First-principles data

formula & symmetry & system & method & remark & result \\
\hline
MgCd$_{7}$Te$_{8}$ & F$\bar{4}$3m & V$_\text{Cd}$, 4b site (0.5, 0.5, 0.5), under growth conditions most favorable to the defect & r²SCAN+rVV10 with HSE06 band edges & further charges may be stable & defect formation energy at the valence band maximum (q = -2) 2.96 eV \\
CuGa$_{2}$AsTe$_{2}$ & I$\bar{4}$m2 & V$_\text{Cu}$, at the chemical potential limit most favorable to the defect & r²SCAN+rVV10 with HSE06 band edges & - & defect formation energy at the valence band maximum (q = 0) 0.25 eV; defect formation energy at the valence band maximum (q = -1) 0.28 eV \\
Sr$_{2}$YSbO$_{6}$ & P2$_{1}$/c & F$_\text{O}$, 4e site at (0.19, 0.02, 0.27), most favorable growth conditions for the defect & r²SCAN with HSE06 band edges & - & defect formation energy at the valence band maximum (q = +1) -2.21 eV; defect formation energy at the valence band maximum (q = 0) 2.34 eV; defect formation energy at the valence band maximum (q = -1) 6.36 eV \\
β-TeO2 & Pbca & Nd on Te's site, in the growth that favours it most & r²SCAN+rVV10 with HSE06 band edges & further charges may be stable & defect formation energy at the valence band maximum (q = +1) 1.08 eV; defect formation energy at the valence band maximum (q = -1) 3.05 eV \\
AlN & P4$_{2}$/mnm & V$_\text{Al}$, at the chemical potential limit most favorable to the defect & r²SCAN with HSE06 band edges & - & defect formation energy at the valence band maximum (q = +2) 6.75 eV; defect formation energy at the valence band maximum (q = -2) 11.90 eV; defect formation energy at the valence band maximum (q = -3) 15.38 eV \\
CdZn$_{2}$Te$_{3}$ & Cc & Te$_\text{i}$, at the chemical potential limit most favorable to the defect & r²SCAN+rVV10 with HSE06 band edges & - & defect formation energy at the valence band maximum (q = +2) 2.26 eV; defect formation energy at the valence band maximum (q = +1) 2.07 eV; defect formation energy at the valence band maximum (q = 0) 2.43 eV; defect formation energy at the valence band maximum (q = -2) 6.40 eV \\
Ag$_{4}$CdSi$_{2}$S$_{7}$ & Cc & F$_\text{S}$, 4a (0.39, 0.2, 0.62), allowed μ$_{i}$ giving the lowest defect ΔH$_{f}$ & r²SCAN with HSE06 band edges & - & defect formation energy at the valence band maximum (q = +1) -0.07 eV; defect formation energy at the valence band maximum (q = 0) 2.04 eV; defect formation energy at the valence band maximum (q = -1) 3.47 eV; defect formation energy at the valence band maximum (q = -2) 6.05 eV; defect formation energy at the valence band maximum (q = -3) 8.91 eV \\
Ti$_{2}$SnO$_{6}$ & P$\bar{3}$1m & F$_\text{O}$, at the chemical potential limit most favorable to the defect & r²SCAN with HSE06 band edges & further charges may be stable & defect formation energy at the valence band maximum (q = +1) -2.86 eV; defect formation energy at the valence band maximum (q = 0) 0.61 eV \\
monoclinic Ga$_{2}$O$_{3}$ & - & P$_\text{i}$, at the chemical potential limit most favorable to the defect & r²SCAN with HSE06 band edges & - & defect formation energy at the valence band maximum (q = +5) -9.49 eV; defect formation energy at the valence band maximum (q = +3) -4.22 eV; defect formation energy at the valence band maximum (q = +1) 2.03 eV; defect formation energy at the valence band maximum (q = 0) 5.92 eV \\
CaAl$_{2}$O$_{4}$ & P2$_{1}$/c & Ca$_\text{Al}$, 4e site at (0.3, 0.1, 0.89), most favorable growth conditions for the defect & r²SCAN with HSE06 band edges & - & defect formation energy at the valence band maximum (q = 0) 3.54 eV; defect formation energy at the valence band maximum (q = -1) 5.20 eV \\
MgZnSe$_{2}$ & Pmc2$_{1}$ & V$_\text{Se}$, 2a (0, 0.17, 0.38), allowed μ$_{i}$ giving the lowest defect ΔH$_{f}$ & r²SCAN+rVV10 with HSE06 band edges & - & defect formation energy at the valence band maximum (q = +2) -0.76 eV; defect formation energy at the valence band maximum (q = 0) 2.54 eV; defect formation energy at the valence band maximum (q = -1) 5.31 eV; defect formation energy at the valence band maximum (q = -2) 8.36 eV \\
Ba$_{3}$CdTa$_{2}$O$_{9}$ & P$\bar{3}$m1 & Cd$_\text{Ba}$, 1a (0, 0, 0), allowed μ$_{i}$ giving the lowest defect ΔH$_{f}$ & r²SCAN with HSE06 band edges & - & defect formation energy at the valence band maximum (q = +2) -0.77 eV; defect formation energy at the valence band maximum (q = 0) 0.99 eV; defect formation energy at the valence band maximum (q = -1) 4.93 eV; defect formation energy at the valence band maximum (q = -2) 8.91 eV \\
Bi$_{4}$Ta$_{2}$O$_{11}$ & P$\bar{1}$ & Cl$_\text{O}$, 2i site, fractional coordinates 0.09, 0.61, 0.12, growth regime where this defect forms most readily & r²SCAN with HSE06 band edges & - & defect formation energy at the valence band maximum (q = +1) -0.10 eV; defect formation energy at the valence band maximum (q = 0) 3.19 eV; defect formation energy at the valence band maximum (q = -1) 6.01 eV \\
lapieite (CuNiSbS$_{3}$) & - & V$_\text{Ni}$, at the chemical potential limit most favorable to the defect & r²SCAN with HSE06 band edges & - & defect formation energy at the valence band maximum (q = +2) 1.85 eV; defect formation energy at the valence band maximum (q = -1) 2.42 eV; defect formation energy at the valence band maximum (q = -2) 2.64 eV \\
K$_{2}$LiInAs$_{2}$ & Cmce & O$_\text{As}$, 8f position, fractional coordinates 0, 0.1, 0.23, synthesis conditions most favouring the defect & r²SCAN+rVV10 with HSE06 band edges & further charges may be stable & defect formation energy at the valence band maximum (q = +1) 0.94 eV; defect formation energy at the valence band maximum (q = 0) 2.16 eV; defect formation energy at the valence band maximum (q = -1) 3.33 eV \\
InNbO$_{4}$ & C2/m & V$_\text{O}$, 4i site, fractional coordinates 0.13, 0, 0.99, growth regime where this defect forms most readily & r²SCAN with HSE06 band edges & - & defect formation energy at the valence band maximum (q = +2) -4.30 eV; defect formation energy at the valence band maximum (q = +1) -1.20 eV; defect formation energy at the valence band maximum (q = 0) 1.21 eV; defect formation energy at the valence band maximum (q = -1) 5.12 eV; defect formation energy at the valence band maximum (q = -2) 9.93 eV \\
tetragonal scheelite BiVO$_{4}$ & - & v$_\text{V}$, at the chemical potential limit most favorable to the defect & r²SCAN with HSE06 band edges & - & defect formation energy at the valence band maximum (q = +2) 2.45 eV; defect formation energy at the valence band maximum (q = 0) 5.26 eV; defect formation energy at the valence band maximum (q = -1) 6.49 eV; defect formation energy at the valence band maximum (q = -2) 8.26 eV; defect formation energy at the valence band maximum (q = -3) 9.95 eV; defect formation energy at the valence band maximum (q = -5) 12.41 eV \\
Sr$_{3}$Ga$_{4}$O$_{9}$ & P$\bar{1}$ & Li$_\text{Sr}$, 2i site, fractional coordinates 0.06, 0.05, 0.19, growth regime where this defect forms most readily & r²SCAN with HSE06 band edges & - & defect formation energy at the valence band maximum (q = +1) 2.42 eV; defect formation energy at the valence band maximum (q = 0) 2.45 eV; defect formation energy at the valence band maximum (q = -1) 4.19 eV \\
SrCa$_{3}$Te$_{4}$ & Cmmm & Ca$_\text{i}$, at the chemical potential limit most favorable to the defect & r²SCAN+rVV10 with HSE06 band edges & further charges may be stable & defect formation energy at the valence band maximum (q = +2) -0.84 eV; defect formation energy at the valence band maximum (q = +1) 1.30 eV; defect formation energy at the valence band maximum (q = 0) 3.57 eV \\
BiCuS2 & Pnma & Bi on Cu's site, in the growth that favours it most & r²SCAN+rVV10 with HSE06 band edges & further charges may be stable & defect formation energy at the valence band maximum (q = +2) 0.29 eV; defect formation energy at the valence band maximum (q = +1) 1.22 eV; defect formation energy at the valence band maximum (q = 0) 2.22 eV \\
PrOBr & P4/nmm & S$_\text{Br}$, at the chemical potential limit most favorable to the defect & r²SCAN+rVV10 with HSE06 band edges & - & defect formation energy at the valence band maximum (q = 0) 1.25 eV; defect formation energy at the valence band maximum (q = -1) 3.12 eV \\
InGaN$_{2}$ & I$\bar{4}$2d & Si$_\text{Ga}$, chemical potential limit: equilibrium with host decomposition phases & r²SCAN with HSE06 band edges & Its formation energy is below zero at every Fermi level, so either the crystal takes up this defect in bulk, or a competing phase that would limit it isn't listed & defect formation energy at the valence band maximum (q = +1) -1.78 eV; defect formation energy at the valence band maximum (q = 0) -0.29 eV \\
InGaO$_{3}$ & R$\bar{3}$ & V$_\text{In}$, at the chemical potential limit most favorable to the defect & r²SCAN with HSE06 band edges & further charges may be stable & defect formation energy at the valence band maximum (q = +2) 2.12 eV; defect formation energy at the valence band maximum (q = +1) 3.38 eV; defect formation energy at the valence band maximum (q = -1) 6.89 eV; defect formation energy at the valence band maximum (q = -2) 8.48 eV; defect formation energy at the valence band maximum (q = -3) 10.75 eV \\
K$_{4}$Na$_{2}$Si$_{6}$O$_{15}$ & C2/c & V$_\text{O}$, 8f position, fractional coordinates 0.14, 0.11, 0.62, synthesis conditions most favouring the defect & r²SCAN with HSE06 band edges & further charges may be stable & defect formation energy at the valence band maximum (q = +2) -5.43 eV; defect formation energy at the valence band maximum (q = +1) -2.03 eV; defect formation energy at the valence band maximum (q = 0) 0.67 eV \\